formula, symmetry, theory, result
tetragonal In₂TlKSe₄, No. 97, r2SCAN+rVV10, cell volume (Z = 2) 444.3 Å³; volume per atom 27.77 Å³
ZrWO5, I4mm, MACE-MPA-0 (machine-learned potential), cell volume 281.2 Å³; number of formula units Z 2; volume per atom 20.09 Å³
orthorhombic SrN₆, No. 70, r2SCAN, cell volume (56 atoms) 834.3 Å³; volume per atom 14.90 Å³
rhombohedral Na₃Rb₂CsAs₂, No. 166, r2SCAN, cell volume (hexagonal axes) 917.3 Å³; number of atoms in the cell 24; volume per atom 38.22 Å³